Computed values

Within r2SCAN meta-GGA, the (10-14) surface of LiPaO3 [R3c] is found to have an E_surf of 1.02 J m-2.

Within PET-MAD-S 1.6 (machine-learned potential), rhombohedral Ba2 Ge1 In3 [R-3m] is found to have a c44 of 22.88 GPa, a ν_VRH of 0.257, a longitudinal wave speed cL in a polycrystal of 3.166 km/s, a transverse acoustic velocity vT in polycrystalline form of 1.810 km/s and an elastic Debye temperature θD of 193.4 K.